According to DFT-HSE06, Hg₂BeMgTe₄ [I4̄2m, No. 121] has a volume of the unit cell of 498.7 Å³ and a number of atoms in the cell of 16.